## rhombohedral Na3CoCr3S8 [R-3m, no. 166]
r2SCAN + SOC results
magnetic anisotropy energy density: -0.11 MJ/m³
MCA energy: -0.063 meV per magnetic atom
magnetic polarization J (spin only): 0.34 T

## tetragonal Ta3Fe [P4/mmm, no. 123]
r2SCAN + SOC results
magnetic anisotropy energy density: 3.28 MJ/m³
MCA energy: 1.3 meV per magnetic atom

## rhombohedral Mn2HfSnO6 [R3, no. 146]
r2SCAN + SOC results
magnetic anisotropy energy density: -0.12 MJ/m³
MCA energy: -0.045 meV per magnetic atom

## CaMn2O4 [Fddd]
r2SCAN + SOC results
magnetic anisotropy energy density: 2.34 MJ/m³
MCA energy: 0.60 meV per magnetic atom